DFT results

Task: estimate the r²SCAN+U result for Zn2MnTa2O8 in C2/c.
Answer: elastic stiffness C44 71.2 GPa, elastic stiffness C55 46.4 GPa, elastic stiffness C66 29.8 GPa, elastic stiffness C15 2.1 GPa, elastic stiffness C25 -2.7 GPa and elastic stiffness C35 -1.4 GPa

Task: estimate the r²SCAN+rVV10 result for Cs3AuSe2 in R-3c.
Answer: elastic stiffness C11 22.8 GPa, elastic stiffness C12 15.0 GPa, elastic stiffness C13 13.3 GPa, elastic stiffness C33 23.1 GPa, elastic stiffness C44 4.4 GPa and elastic stiffness C14 0.1 GPa

Task: estimate the r2SCAN meta-GGA result for YSc2HfP4 in P2/m.
Answer: elastic stiffness C11 207 GPa, elastic stiffness C12 53.0 GPa, elastic stiffness C13 67.6 GPa, elastic stiffness C22 208 GPa, elastic stiffness C23 68.6 GPa and elastic stiffness C33 193 GPa

Q: What does r2SCAN meta-GGA give for Sc3Ru3Sn2Si in P-62m?
A: The elastic stiffness C11 is 211 GPa, the elastic stiffness C12 is 116 GPa, the elastic stiffness C13 is 89.2 GPa, the elastic stiffness C33 is 197 GPa and the elastic stiffness C44 is 93.6 GPa.

Q: What does r²SCAN+U give for MnGeF6 in P21/c?
A: The elastic stiffness C46 is -4.2 GPa.

Q: What does r²SCAN+U give for Fe2ScO2(BO3) in Pbam?
A: The elastic stiffness C44 is 33.7 GPa, the elastic stiffness C55 is 51.8 GPa and the elastic stiffness C66 is 80.2 GPa.

Task: estimate the r2SCAN meta-GGA result for Gd2B4O9 in P-1.
Answer: elastic stiffness C11 301 GPa, elastic stiffness C12 85.6 GPa, elastic stiffness C13 106 GPa, elastic stiffness C22 263 GPa, elastic stiffness C23 116 GPa and elastic stiffness C33 295 GPa

Q: What does r2SCAN meta-GGA give for MgRu2Si in Cmcm?
A: The elastic stiffness C44 is 113 GPa, the elastic stiffness C55 is 118 GPa and the elastic stiffness C66 is 85.1 GPa.

Task: estimate the r2SCAN meta-GGA result for Y3Ag2Al9 in Immm.
Answer: elastic stiffness C44 62.3 GPa, elastic stiffness C55 68.9 GPa and elastic stiffness C66 58.4 GPa

Q: What does r²SCAN+U and HSE06 give for BiFe2InO6 in R3?
A: The elastic stiffness C11 is 294 GPa, the elastic stiffness C12 is 148 GPa, the elastic stiffness C13 is 94.5 GPa, the elastic stiffness C33 is 201 GPa, the elastic stiffness C44 is 64.5 GPa and the elastic stiffness C14 is 8.5 GPa.

Q: What does r2SCAN meta-GGA give for Ni3Cu2Al2 in C2/m?
A: The elastic stiffness C44 is 98.5 GPa, the elastic stiffness C55 is 58.3 GPa, the elastic stiffness C66 is 118 GPa, the elastic stiffness C15 is -53.3 GPa, the elastic stiffness C25 is 9.1 GPa and the elastic stiffness C35 is 38.0 GPa.

Task: estimate the r²SCAN+rVV10 result for Sc4GeTe4 in C2/m.
Answer: elastic stiffness C46 -4.7 GPa

Task: estimate the r²SCAN+rVV10 and r²SCAN result for BiScSe3 in R3m.
Answer: elastic stiffness C11 91.0 GPa, elastic stiffness C12 26.8 GPa, elastic stiffness C13 16.3 GPa, elastic stiffness C33 46.1 GPa, elastic stiffness C44 15.2 GPa and elastic stiffness C14 -5.6 GPa

Q: What does r2SCAN meta-GGA give for TaNiPt4 in Cmmm?
A: The elastic stiffness C44 is 79.9 GPa, the elastic stiffness C55 is 154 GPa and the elastic stiffness C66 is 96.5 GPa.

Q: What does r2SCAN meta-GGA give for Nd2MoO6 in I41/acd?
A: The elastic stiffness C11 is 186 GPa, the elastic stiffness C12 is 61.0 GPa, the elastic stiffness C13 is 80.2 GPa, the elastic stiffness C33 is 215 GPa, the elastic stiffness C44 is 48.1 GPa and the elastic stiffness C66 is 42.1 GPa.

Q: What does r²SCAN+U give for BaLaCoO4 in Cm?
A: The elastic stiffness C11 is 215 GPa, the elastic stiffness C12 is 72.5 GPa, the elastic stiffness C13 is 105 GPa, the elastic stiffness C22 is 217 GPa, the elastic stiffness C23 is 103 GPa and the elastic stiffness C33 is 176 GPa.